Q: What does PBEsol+DMFT at 600 K, paramagnetic give for HgTi3N2 (space group P63/mmc)?
A: The DMFT mass enhancement is 1.19, the DMFT electronic specific heat coefficient per formula unit is 4.8 mJ/(mol K²), the instantaneous local moment (DFT+DMFT) is 1.54 μ_B, the long-time μ_loc (DMFT) is 0.08 μ_B and the Eg (DMFT, paramagnetic) is 0.0 eV.

Q: What does PBEsol+DMFT at 600 K, paramagnetic give for NaTa3N5 (space group #63)?
A: The DMFT mass enhancement is 1.07, the DMFT electronic specific heat coefficient per formula unit is 6.0 mJ/(mol K²), the instantaneous local moment (DFT+DMFT) is 1.462 μ_B, the long-time μ_loc (DMFT) is 0.09 μ_B and the Eg (DMFT, paramagnetic) is 0.0 eV.

Q: What does PBEsol+DMFT at 600 K, paramagnetic give for LaTiN2 (space group #129)?
A: The DMFT mass enhancement is 1.05, the DMFT electronic specific heat coefficient per formula unit is 2.7 mJ/(mol K²), the maximum DMFT instantaneous local moment √⟨m_z²⟩ is 1.35 μ_B, the largest screened local moment along one axis from paramagnetic DMFT is 0.08 μ_B and the Eg (DMFT, paramagnetic) is 0.0 eV.